Simulation summary

With MACE-MPA-0 (machine-learned potential), we obtain for Zr2PdIrCu2In2 in P-4m2 a unit cell volume of 139.7 Å³ and a number of formula units Z of 1.

Calculations on LiTiPtGa in F-43m, no. 216 with DFT (r2SCAN) yield a unit cell volume (Z = 4) of 226.4 Å³.